According to DFT-r2SCAN, orthorhombic Y3MgAgAu2In2 (space group Amm2) has a main component Vzz of the EFG tensor at Mg of 0.39 ×10²¹ V/m², an EFG asymmetry (Mg) of 0.94, an absolute value of eQV_zz/h at the magnesium nucleus of 1.89 MHz, a highest Mg NQR frequency of 0.505 MHz and a main component Vzz of the EFG tensor at Ag of 4.60 ×10²¹ V/m².
At the DFT-r2SCAN level, cubic TiCo4Sn (space group F-43m) shows a net magnetic moment μ of 1.00 μ_B/atom.
At the DFT-r2SCAN level, Y3Mg4Ag (space group P4/mmm) shows a main component Vzz of the EFG tensor at Ag of -4.92 ×10²¹ V/m² and an EFG asymmetry (Ag) of 0.00.
At the DFT-r2SCAN level, triclinic Zn2InN (space group P1) shows a cell volume per atom of 15.4 Å^3/atom.
At the r2SCAN with HSE06 band edges level, Al on Mg's site in BaMg3TiN4 (space group Cm) (site 2a at 0.65 0 0.83, in the growth that favours it most) (remark: further charges may be stable) shows a defect formation energy ΔHD,q (q = +1, EF = EV) of -1.99 eV and a defect formation energy ΔHD,q (q = 0, EF = EV) of 1.03 eV.
At the DFT-r2SCAN level, hexagonal La3Mg3Pt2Cu (space group P-62m) shows a superconducting pairing gap of 0.090 meV, a London penetration length of 69 nm, a superconducting coherence length of 640 nm, a Sommerfeld constant γ including the electron-phonon factor (1 + λ) of 21 mJ/(K² mol of formula units), a N(EF) for both spins of 0.67 per eV per atom and a plasma energy ħω_p of 3.5 eV.
At the DFT-r2SCAN level, rhombohedral Cs2Cu2PuO6 (space group R-3m) shows a Cu magnetic moment of -0.43 Bohr magnetons, a Pu magnetic moment of 1.77 Bohr magnetons and an O magnetic moment of -0.20 Bohr magnetons.
At the DFT-r2SCAN level, monoclinic Bi2W3O10(TeO3)2 (space group C2/c) shows a hole effective mass at 2° from the c axis of 3.4 m₀, a b-axis hole effective mass of 6.3 m₀ and an effective mass of holes at 2° to the bc-plane normal of 34 m₀.